Calculated properties

* CdCl2 (R-3m): r2SCAN+rVV10 single-layer strain on separation from the parent crystal -0.3 %, basal spacing of the crystal 5.82 Å, minimum interlayer atom–atom distance 3.68 Å